SevenNet-l3i5 (machine-learned potential) gives SrMgC2O6 in Pmc21 a conventional cell volume of 234.2 Å³ and a number of atoms in the cell of 20.
r²SCAN+U predicts that MgCoRuO6 in P-31c has a conventional cell volume (18 atoms) of 182.3 Å³.
r²SCAN gives B11 ZrAg in P4/nmm a conventional cell volume (Z = 2) of 80.00 Å³ and a volume per atom of 20.00 Å³.
GGA-PBEsol gives Sc3In3HfSe8 in R-3m a conventional cell volume (hexagonal axes, Z = 3) of 1134 Å³.